First-principles data

r2SCAN+rVV10 predicts that GeSbS (C2/m, monoclinic) has an average imaginary part of the interband relative permittivity (800–2500 nm) of 4.8.

DFT-r2SCAN gives Sn<sub>2</sub>RuY<sub>2</sub> (Ibam, orthorhombic) an average imaginary part of the interband relative permittivity (800–2500 nm) of 31.

DFT-r2SCAN predicts that W<sub>2</sub>Zr<sub>2</sub>C<sub>3</sub> (C2/m, monoclinic) has an average imaginary part of the interband relative permittivity (800–2500 nm) of 28.

DFT-r2SCAN gives AuIrZr<sub>2</sub> (Amm2, orthorhombic) an average imaginary part of the interband relative permittivity (800–2500 nm) of 45.

DFT-r2SCAN gives PtHf<sub>2</sub>P (P2<sub>1</sub>/m, monoclinic) an average imaginary part of the interband relative permittivity (800–2500 nm) of 31.

DFT-r2SCAN gives PdNiLi<sub>2</sub>H<sub>6</sub> (Fm-3m, cubic) an average imaginary part of the interband relative permittivity (800–2500 nm) of 19.

DFT-r2SCAN predicts that Zr6Co2Ir (Immm) has an average imaginary part of the interband relative permittivity (800–2500 nm) of 45.

r2SCAN+rVV10 predicts that Co2PdSe6 (C2/m) has an average imaginary part of the interband relative permittivity (800–2500 nm) of 20.

DFT-r2SCAN gives Y3Ti3Rh9Si2 (P-62m) an average imaginary part of the interband relative permittivity (800–2500 nm) of 37.

DFT-r2SCAN gives Ga<sub>3</sub>InMg<sub>4</sub>Ba<sub>2</sub> (P-4m2, tetragonal) an average imaginary part of the interband relative permittivity (800–2500 nm) of 26.

DFT-r2SCAN gives Sc<sub>8</sub>PTe<sub>4</sub>S<sub>3</sub> (R-3m, rhombohedral) an average imaginary part of the interband relative permittivity (800–2500 nm) of 18.

DFT-r2SCAN gives Pt<sub>3</sub>Y (P6<sub>3</sub>/mmc, hexagonal) an average imaginary part of the interband relative permittivity (800–2500 nm) of 31.